Computed values

formula & system & method & remark & result & observed \\
\hline
YIn$_{3}$ in contact with BeTe(001) & - & r²SCAN with HSE06 band edges & this method failed its lab check & Φ$_{Bn}$ 1.39 eV; Φ$_{Bp}$ 1.01 eV & - \\
MnPt(001) [P4/mmm] contact on BaS(100) [Fm-3m] & - & r²SCAN+rVV10 with HSE06 band edges & this method failed a lab check: a barrier's change between two metals on one substrate & Φ$_{Bn}$ 1.00 eV; Φ$_{Bp}$ 2.07 eV & - \\
As in place of Si at the interface of TiC(111) on 4H-SiC(000-1) & 3.05×10¹⁴ per cm² & DFT-HSE06 & a nearly equal site gives another shift; the Fermi level reaches a band edge; the cell has a built-in field; an idealized interface; the same calculation in r2SCAN failed its lab check on Si and Ge & n-type Schottky barrier height -0.29 eV; Φ$_{Bp}$ 3.43 eV & - \\
Pt(001)/TiO2-terminated cubic perovskite-type SrTiO$_{3}$(001) stack & - & r²SCAN+rVV10 with HSE06 band edges & - & Φ$_{Bn}$ 0.915 eV & - \\
TaNi$_{2}$(001) [I4/mmm] contact on Sc$_{2}$Si$_{2}$O$_{7}$(010) [C2/m] & - & r²SCAN+rVV10 with HSE06 band edges & this method failed a lab check: a barrier's change between two metals on one substrate & Φ$_{Bn}$ 2.36 eV; Φ$_{Bp}$ 4.03 eV & - \\
HfRu(110) [Pm-3m] contact on CdF$_{2}$(111) [Fm-3m], fit 2 & - & r²SCAN+rVV10 with HSE06 band edges & this method failed a lab check: a barrier's change between two metals on one substrate & Φ$_{Bn}$ -0.0672 eV; Φ$_{Bp}$ 5.29 eV & - \\
Nb$_{4}$AlC$_{3}$(0001) [P6$_{3}$/mmc] contact on RhF$_{3}$(01-12) [R-3c] & - & r²SCAN+rVV10 with HSE06 band edges & this method failed a lab check: a barrier's change between two metals on one substrate & Φ$_{Bn}$ 1.62 eV; Φ$_{Bp}$ 1.59 eV & - \\
Fd-3m NdMg2(100) on I41/amd ZrSiO4(110) & - & r²SCAN+rVV10 with HSE06 band edges & this method failed a lab check: a barrier's change between two metals on one substrate; 4f levels left out & Φ$_{Bn}$ 1.22 eV; Φ$_{Bp}$ 5.27 eV & - \\
Rh$_{2}$P(110) [Fm-3m] contact on ZnS(110) [F-43m] & - & r²SCAN+rVV10 with HSE06 band edges & this method failed a lab check: a barrier's change between two metals on one substrate & Φ$_{Bn}$ 1.30 eV; Φ$_{Bp}$ 2.11 eV & - \\
NdZn(110) [Pm-3m] contact on Rb$_{2}$PtC$_{2}$(10-10) [P-3m1] & - & r²SCAN+rVV10 with HSE06 band edges & this method failed a lab check: a barrier's change between two metals on one substrate; 4f levels left out & Φ$_{Bn}$ 0.07 eV; Φ$_{Bp}$ 1.42 eV & - \\
amorphous B2O3 on InGaAs2 & - & r²SCAN with hybrid band edges & a learned potential made the glass; this method failed its lab check & conduction-band offset ΔE$_{c}$ (B$_{2}$O$_{3}$ minus InGaAs$_{2}$) 5.059 eV; valence-band offset ΔE$_{v}$ (barrier for holes from InGaAs$_{2}$ into B$_{2}$O$_{3}$) 4.804 eV & - \\
W dopant on the interfacial Ti site of the TiSi(111)/Si(001) contact & 1.12 x 10^14 cm^-2 & DFT-HSE06 & an idealized interface; the same calculation in r2SCAN failed its lab check & n-type Schottky barrier height 0.44 eV; Φ$_{Bp}$ 0.71 eV & - \\
GaP/a-Hf$_{2}$Sc$_{2}$O$_{7}$ interface & - & r²SCAN with hybrid band edges & a learned potential made the glass; this method failed its lab check & conduction-band offset ΔE$_{c}$ (Hf$_{2}$Sc$_{2}$O$_{7}$ minus GaP) 1.483 eV; valence-band offset ΔE$_{v}$ (barrier for holes from GaP into Hf$_{2}$Sc$_{2}$O$_{7}$) 2.359 eV & - \\
MoSe$_{2}$ monolayer supported on Ta(110) & - & r²SCAN+rVV10 with HSE06 band edges & this method failed a lab check: a barrier's change between two contacts, against spectra & Φ$_{Bn}$ 0.833 eV; Φ$_{Bp}$ 0.972 eV & - \\
P63mc MoN(10-10) on I-42m Cu2ZnGeSe4(001) & - & r²SCAN+rVV10 with HSE06 band edges & this method failed a lab check: a barrier's change between two metals on one substrate & Φ$_{Bn}$ 0.19 eV; Φ$_{Bp}$ 0.61 eV & - \\
MoSi$_{2}$ in contact with ZnTe(110) & - & r²SCAN with HSE06 band edges & this method failed a lab check: a barrier's change between two contacts on one III–V crystal; this method failed a lab check: a barrier's change between two nitrides or other such compounds on Si or Ge & Φ$_{Bn}$ 1.31 eV; Φ$_{Bp}$ 0.65 eV & - \\
YC$_{2}$ in contact with β-Ga$_{2}$O$_{3}$(100) & - & r²SCAN with HSE06 band edges & this method failed its lab check & Φ$_{Bn}$ -0.02 eV; Φ$_{Bp}$ 4.21 eV & - \\
Ti in contact with GaN(10-10) & - & r²SCAN with HSE06 band edges & this method failed its lab check & Φ$_{Bn}$ 0.89 eV; Φ$_{Bp}$ 2.26 eV & Ti on GaN: Schottky barrier for electrons = 0.59 eV (n-type, capacitance-voltage), Schottky barrier for holes = 2.3 eV (p-type, chemically cleaned, air-exposed, SXPS) \\
Cr$_{3}$Si in contact with Si(100), with B segregated at the interface & - & r²SCAN with HSE06 band edges & this method failed its lab check & Φ$_{Bn}$ 0.50 eV; Φ$_{Bp}$ 0.62 eV & - \\
α-FeSi2 on Si(110), with segregated Ga & - & r²SCAN with HSE06 band edges & this method failed its lab check & Φ$_{Bn}$ 0.52 eV; Φ$_{Bp}$ 0.60 eV & - \\
Cu on BP(110) & - & r²SCAN with HSE06 band edges & this method failed a lab check: a barrier's change between two contacts on one III–V crystal; this method failed a lab check: a barrier's change between two nitrides or other such compounds on Si or Ge & Φ$_{Bn}$ 1.26 eV; Φ$_{Bp}$ 0.68 eV & - \\
CuTe in contact with diamond(100) & - & r²SCAN with HSE06 band edges & this method failed its lab check & Φ$_{Bn}$ 4.29 eV; Φ$_{Bp}$ 1.01 eV & - \\
Ni$_{2}$In$_{3}$ in contact with α-Ga$_{2}$O$_{3}$(0001) & - & r²SCAN with HSE06 band edges & this method failed its lab check & Φ$_{Bn}$ 1.45 eV; Φ$_{Bp}$ 3.17 eV & - \\
NiAl(110) [Pm-3m] contact on La$_{2}$O$_{3}$(110) [Ia-3] & - & r²SCAN+rVV10 with HSE06 band edges & this method failed a lab check: a barrier's change between two metals on one substrate & Φ$_{Bn}$ 1.15 eV; Φ$_{Bp}$ 3.76 eV & - \\
monolayer GaSe on Ru(10-11) & - & r²SCAN+rVV10 with HSE06 band edges & this method failed a lab check: a barrier's change between two contacts, against spectra & Φ$_{Bn}$ 0.975 eV; Φ$_{Bp}$ 2.013 eV & - \\
YB$_{2}$(10-11) [P6/mmm] contact on SrBiO$_{3}$(010) [P2$_{1}$/c] & - & r²SCAN+rVV10 with HSE06 band edges & this method failed a lab check: a barrier's change between two metals on one substrate & Φ$_{Bn}$ -0.308 eV; Φ$_{Bp}$ 1.40 eV & - \\
Ti$_{2}$Ga$_{3}$ in contact with 3C-SiC(110) & - & r²SCAN with HSE06 band edges & this method failed its lab check & Φ$_{Bn}$ 0.30 eV; Φ$_{Bp}$ 1.92 eV & - \\
TiAl(110) [P4/mmm] contact on NaErS$_{2}$(10-14) [R-3m] & - & r²SCAN+rVV10 with HSE06 band edges & this method failed a lab check: a barrier's change between two metals on one substrate; 4f levels left out & Φ$_{Bn}$ 0.67 eV; Φ$_{Bp}$ 2.47 eV & - \\
hydrogen in an interstitial site at the interface of a NiSi$_{2}$(111) film on Si(111) with type-B orientation & 1.95 x 10^14 cm^-2 & DFT-r2SCAN & another sort of site lies lower; an idealized interface; this method failed its lab check & n-type Schottky barrier height 0.53 eV; Φ$_{Bp}$ 0.25 eV & - \\
Hf$_{5}$Si$_{3}$(10-10) [P6$_{3}$/mcm] contact on Cu$_{2}$HgGeS$_{4}$(001) [I-42m] & - & r²SCAN+rVV10 with HSE06 band edges & this method failed a lab check: a barrier's change between two metals on one substrate & Φ$_{Bn}$ 0.526 eV; Φ$_{Bp}$ 0.557 eV & - \\
P63/mmc Hf(10-10) on Pmc21 AlGaN2(010) [wurtzite (10-10)] & - & r²SCAN+rVV10 with HSE06 band edges & this method failed a lab check: a barrier's change between two metals on one substrate & Φ$_{Bn}$ 1.99 eV; Φ$_{Bp}$ 2.40 eV & - \\
HfAl$_{3}$ in contact with ZnO(0001) & - & r²SCAN with HSE06 band edges & this method failed its lab check & Φ$_{Bn}$ -0.59 eV; Φ$_{Bp}$ 3.09 eV & - \\